{"compound": "GeBr4", "space_group": "C2/c", "system": "at 8 GPa", "method": "HSE06+D3", "computed energy gap [eV]": 3.66}
{"compound": "SrLaCuSe3", "space_group": "P21/m", "system": "(010) surface, 10.3 Å film", "method": "hybrid DFT (HSE06)", "computed energy gap [eV]": 2.00}
{"compound": "C2H6O2N4", "space_group": "#14", "method": "hybrid DFT (HSE06)", "computed energy gap [eV]": 4.54}
{"compound": "ruthenium tetraoxide", "space_group": "#121", "method": "vdW-DF3-opt2", "computed energy gap [eV]": 2.20}
{"compound": "YHCl2", "space_group": "P63/mmc", "method": "hybrid DFT (HSE06)", "computed energy gap [eV]": 5.36}
{"compound": "ordered Si0.5Ge0.5", "space_group": "#166", "system": "biaxially strained by +2% in the (11-20) plane", "lab value": "Si0.5Ge0.5 (alloy, amorphous): optical gap 1.43 eV (film, hydrogenated a-Si,Ge:H, about 50 at.% Ge, magnetron sputtered, Tauc plot)", "method": "hybrid DFT (HSE06)", "computed energy gap [eV]": 0.76}
{"compound": "RaFe2(PO4)2", "space_group": "P-1", "method": "hybrid DFT (HSE06)", "computed energy gap [eV]": 3.34}
{"compound": "Ca2RhO4", "space_group": "#55", "method": "hybrid DFT (HSE06)", "computed energy gap [eV]": 1.55}
{"compound": "NaLiHSiB3O8", "space_group": "#14", "method": "HSE06+D3", "computed energy gap [eV]": 7.31}
{"compound": "AgZn2InTe4", "space_group": "#121", "method": "DD-r2SCANH with spin-orbit coupling", "computed energy gap [eV]": 1.44}
{"compound": "Sr2CuCrO3S", "space_group": "#59", "system": "+−+− spin arrangement", "method": "DFT (PBEsol)", "remark": "doubtful: the gap is so narrow that the bands may be crossed or inverted", "computed energy gap [eV]": 0.10}
{"compound": "BiNiV2O8", "space_group": "#164", "method": "hybrid DFT (HSE06)", "computed energy gap [eV]": 0.94}
{"compound": "CrAt3", "space_group": "R-3", "method": "hybrid DFT (HSE06)", "computed energy gap [eV]": 1.24}
{"compound": "Cu3AsS4", "space_group": "P-43m", "system": "-2.4% biaxial strain in the (001) plane", "lab value": "unstrained Cu3AsS4 (enargite, Pmn21): band gap 1.3 eV", "method": "hybrid DFT (HSE06)", "computed energy gap [eV]": 0.00}
{"compound": "AgSn2SbTe4", "space_group": "P2/m", "method": "hybrid DFT (HSE06)", "computed energy gap [eV]": 0.00}
{"compound": "Ta2MoS5Se", "space_group": "Cm", "system": "sheet, 2 layers", "method": "DFT-LDA", "computed energy gap [eV]": 0.00}
{"compound": "CsSO3F", "space_group": "P21/c", "method": "hybrid DFT (HSE06)", "computed energy gap [eV]": 7.42}
{"compound": "ZnSi2PN5", "space_group": "P21", "method": "hybrid DFT (HSE06)", "computed energy gap [eV]": 4.95}
{"compound": "Rb2Tl3GaBr6", "space_group": "#12", "method": "hybrid DFT (HSE06)", "computed energy gap [eV]": 3.24}
{"compound": "wurtzite-derived beryllium silicon nitride", "system": "biaxially strained by -1.6% in the (001) plane", "method": "GW (G₀W₀@r2SCAN)", "remark": "doubtful: the result may have an error that comes from the set-up or the analysis", "computed energy gap [eV]": 6.68}
{"compound": "GGG", "space_group": "#230", "system": "r2SCAN-optimized structure", "lab value": "band gap 5.7 eV (garnet, 298 K)", "method": "PBEsol-1/2", "computed energy gap [eV]": 4.45}
{"compound": "MgVSi2O6", "space_group": "#15", "method": "hybrid DFT (HSE06)", "computed energy gap [eV]": 3.10}
{"compound": "BiRhTe", "space_group": "#198", "method": "G0W0 with spin-orbit coupling", "computed energy gap [eV]": 0.58}
{"compound": "La5YAs6", "space_group": "#12", "method": "hybrid DFT (HSE06)", "computed energy gap [eV]": 0.00}
{"compound": "LiCa2AgP2", "space_group": "#187", "method": "hybrid DFT (HSE06)", "computed energy gap [eV]": 1.18}
{"compound": "CdSiAs0.214P1.786", "space_group": "I-42d", "system": "random alloy", "method": "hybrid DFT (HSE06)", "computed energy gap [eV]": 1.95}
{"compound": "NaCa2AgBr6", "space_group": "#146", "method": "DSH", "computed energy gap [eV]": 6.32}
{"compound": "chalcopyrite silver selenogallate", "lab value": "band gap 1.8 eV (chalcopyrite, 298 K, direct)", "method": "r2SCAN+rVV10", "computed energy gap [eV]": 0.84}
{"compound": "Mg2TeS4", "space_group": "Fdd2", "method": "hybrid DFT (HSE06)", "computed energy gap [eV]": 1.69}
{"compound": "CsAmI6", "space_group": "#166", "method": "r2SCAN+rVV10", "computed energy gap [eV]": 0.00}
{"compound": "Cs2CaH4", "space_group": "I4/mmm", "method": "GW (G₀W₀@HSE06)", "computed energy gap [eV]": 5.75}
{"compound": "TiNi4", "space_group": "#87", "method": "hybrid DFT (HSE06)", "computed energy gap [eV]": 0.00}